DFT results

formula & symmetry & theory & result \\
\hline
BaInSn & No. 44 & r2SCAN & unit cell volume 417.4 Å³; number of formula units Z 4 \\
Ti$_{4}$Ru$_{3}$Al & No. 47 & r2SCAN & cell volume (8 atoms) 117.8 Å³ \\
Y4AgHg3 & Im-3m & r2SCAN & unit-cell volume 400.3 Å³; number of formula units Z 2 \\
TlSrInCl$_{6}$ & No. 163 & r2SCAN+rVV10 & cell volume V 564.1 Å³; number of formula units Z 2 \\
Ir3Pt2Al5 & P4/mmm & OFR2 & unit cell volume (10 atoms) 137.8 Å³; volume per atom 13.78 Å³ \\
pyrite-type NiP$_{2}$ & - & LDA & unit cell volume 154.0 Å³; number of formula units Z 4; volume per atom 12.83 Å³ \\
Ti2Ni9Sn & P4/mmm & r2SCAN & unit cell volume 141.2 Å³; number of atoms in the cell 12 \\
NaCrTeS4 & P2/m & PBE & cell volume 166.7 Å³; number of formula units Z 1 \\